Simulation summary

- hafnium tantalum aluminum zirconium oxide glass (Hf0.37Ta0.31Al0.25Zr0.07O2.03): r2SCAN+rVV10 (remark: a learned potential made the glass) high-frequency dielectric constant ε∞ 3.92, εs 15.7
- triclinic C14H13N3OS [P-1, triclinic]: r2SCAN+rVV10 splitting of the top two valence bands 0.17 eV
- monoclinic As5Te7I [Cm, monoclinic]: r2SCAN+rVV10 second-order elastic constant C46 -3.9 GPa
- tetragonal ZrRuAl2 intermetallic [P4/mmm, tetragonal]: DFT (r2SCAN) electronic density of states at the Fermi level N(EF) 0.68 per eV per atom